| Compound | Space group | Method | Remark | Binding energy Eb of the lowest singlet exciton (G₀W₀ bands) [eV] |
|---|---|---|---|---|
| Mg2CdSe3 | Cc | the Wannier-Mott model (on r²SCAN's masses and permittivity) | by the Wannier-Mott model | 0.081 |